When Mn at the Ti position (Mn_Ti) in tetragonal NbSi2Ti2 (P4/mbm) (1 in every 12 substituted) is calculated with DFT-r2SCAN, the substitution energy is 1.66 eV.
We ran DFT-r2SCAN on orthorhombic CoZr3 (Cmcm) and found that its largest atomic moment is 0.86 μB, its magnetisation is 0.00 T, its size of the spin polarisation at Fermi level is 0.00 % and its lead of parallel spins over the best other order is -14 meV per magnetic atom.
When a-Si0.85Al0.15O0.77N0.77 is calculated with r2SCAN+rVV10 (remark: a learned potential made the glass; this method failed its lab check; its conductivities tend to be low), the Allen-Feldman thermal conductivity (100 K) is 0.464 W/(m K), the Allen-Feldman thermal conductivity (150 K) is 0.727 W/(m K), the Allen-Feldman thermal conductivity (200 K) is 0.926 W/(m K), the Allen-Feldman thermal conductivity (250 K) is 1.08 W/(m K), the Allen-Feldman thermal conductivity (400 K) is 1.34 W/(m K) and the Allen-Feldman thermal conductivity (500 K) is 1.44 W/(m K).
When K(H2)(SH) (Pmc21) is calculated with r2SCAN+rVV10, the volume is 19.3 Å³/atom.
When Ti3GeC (Cmcm) is calculated with DFT-r2SCAN, the mean interband ε2 from 800 to 2500 nm is 22.
When orthorhombic GeLi4S4 (Pnma) is calculated with DFT-r2SCAN, the formation energy is -1.21 eV/atom.
When PdB2S4O16 (P-1) is calculated with r2SCAN+rVV10, the volume is 12.2 Å³/atom.
We ran r2SCAN+U on MnSnF6 (P312) and found that its field gradient Vzz (Mn) is -1.39 ×10²¹ V/m², its field gradient's asymmetry (Mn) is 0.00, its quadrupole coupling size (Mn) is 11.1 MHz, its highest NQR line (Mn) is 3.32 MHz, its field gradient Vzz (Sn) is -2.24 ×10²¹ V/m² and its field gradient's asymmetry (Sn) is 0.00.
We ran DFT-r2SCAN on tetragonal BiPt2Y5 (I4/mcm) and found that its width of hyperbolic range is 0.00 eV and its mean interband ε2 from 800 to 2500 nm is 33.
We ran r2SCAN+rVV10 on CoPt (100) on top of silicon carbide (110) (F-43m) and found that its shortest distance across is 2.12 Å and its interface dipole is -0.585 eV.
When tetragonal C4CoHgN4Se4 (I-4) is calculated with DFT-r2SCAN, the bulk modulus is 10 GPa.
When monoclinic AgF2O6S2 (P2_1/c) is calculated with DFT-r2SCAN, the mean electron effective mass is 9.50 m_e.
We ran DFT-r2SCAN on rhombohedral BaCuZn2 (R3m) and found that its unscreened plasma energy of free electrons is 5.15 eV, its least unscreened plasma energy over polarisations is 2.84 eV, its lowest plasmon is 9.44 eV, its plasmonic quality −ε1/ε2 at 633 nm is 1.1, its sunlight absorbed by an opaque piece is 36 % and its daylight through a 10 nm film is 49 %.
We ran DFT-r2SCAN on TiIr6Zn5 (Cmmm) and found that its states at the Fermi level is 0.37 per eV per atom.
When triclinic BaO18V13 (P1) is calculated with r2SCAN+U, the electron mass (at 34° from the normal to the ab plane) is 8.7 m_e, the electron mass (at 25° from the normal to the bc plane) is 22 m_e and the electron mass (at 34° from c) is 40 m_e.
We ran r2SCAN+rVV10 on orthorhombic CsCuLa2SSe3 (Cmcm) and found that its volume is 29.1 Å³/atom.